{"compound": "PbAl2O4", "space_group": "Ama2", "method": "DFT-r2SCAN", "energy above hull [meV/atom]": 6, "cohesive energy [eV/atom]": 5.77, "density [g/cm³]": 5.42, "formation energy with spin-orbit coupling [eV/atom]": -2.670, "lab value": "PbAl2O4 (P21): density = 5640 kg/m³"}
{"compound": "InCr5S8", "space_group": "C2/m", "method": "DFT-r2SCAN", "energy above hull [meV/atom]": 0.0, "cohesive energy [eV/atom]": 4.09, "density [g/cm³]": 4.06}
{"compound": "Rb2SmAcSe4", "space_group": "P2/m", "method": "r²SCAN+rVV10", "remark": "4f levels left out", "energy above hull [meV/atom]": 13, "density [g/cm³]": 5.33}
{"compound": "PaOI2", "space_group": "R3m", "method": "r²SCAN+rVV10", "energy above hull [meV/atom]": 0.0, "cohesive energy [eV/atom]": 5.37, "density [g/cm³]": 7.67, "formation energy with spin-orbit coupling [eV/atom]": -2.219}